Calculated properties

orthorhombic BaPb$_{3}$S$_{4}$ in Cmmm, -0.8% uniaxial strain along [010]; PBEsol; lowest optical phonon at the zone centre (negative if imaginary): -27.58 cm⁻¹
rhombohedral FeLiO$_{3}$ in R$\bar{3}$; HSE06; lowest optical phonon at the zone centre (negative if imaginary): 202.7 cm⁻¹
orthorhombic B$_{3}$NP$_{2}$ in Imm2, +3.6% uniaxial strain along [001]; r2SCAN; lowest optical phonon at the zone centre (negative if imaginary): 308.2 cm⁻¹; mean lattice thermal conductivity at 300 K: 80.58 W/(m K); mean lattice thermal conductivity at 300 K with a single isotope of each element: 84.38 W/(m K)
monoclinic La$_{4}$NiPt$_{3}$Si$_{4}$ in C2, at 1.5 GPa; MACE-MPA-0 (machine-learned potential); lowest optical phonon at the zone centre (negative if imaginary): 59.51 cm⁻¹
tetragonal Ba$_{2}$H$_{2}$Se in I4/mmm, -0.5% biaxial strain in the (100) plane; r2SCAN; lowest optical phonon at the zone centre (negative if imaginary): 72.92 cm⁻¹
KMg4SbBi2 in P4/mmm, +2.4% uniaxial strain along [001], other dimensions held; WC; lowest optical phonon at the zone centre (negative if imaginary): 42.94 cm⁻¹
L12 Rh$_{3}$Ta, +2.4% uniaxial strain along [001]; r2SCAN; lowest optical phonon at the zone centre (negative if imaginary): 112.3 cm⁻¹
orthorhombic AlNbRu in Amm2; PET-MAD-S 1.6 (machine-learned potential); lowest optical phonon at the zone centre (negative if imaginary): 40.48 cm⁻¹
rhombohedral Pb$_{3}$Se$_{3}$SnTe in R3m, -2% biaxial strain in the (0001) plane; PBEsol; lowest optical phonon at the zone centre (negative if imaginary): 40.37 cm⁻¹
monoclinic MoO$_{8}$SrV$_{2}$ in C2/m; PBEsol (remark: doubtful: it relaxed to a cell whose proportions differ from the given one's by over 8%); lowest optical phonon at the zone centre (negative if imaginary): -55.80 cm⁻¹
rhombohedral perovskite potassium niobate; PBEsol; lowest optical phonon at the zone centre (negative if imaginary): 176.7 cm⁻¹; mean electronic relative permittivity: 5.524; long-wavelength refractive index (mean over directions): 2.350; birefringence (extraordinary less ordinary index): -0.091 [lab value: KNbO3 (Amm2): electronic permittivity 4.69, refractive index 2.2 (single crystal, at 633 nm), size of the birefringence 0.1478 (single crystal)]
cubic Ni$_{2}$GeO$_{4}$ (nickel germanate) in Fd$\bar{3}$m, at 8 GPa; r2SCAN; lowest optical phonon at the zone centre (negative if imaginary): 173.1 cm⁻¹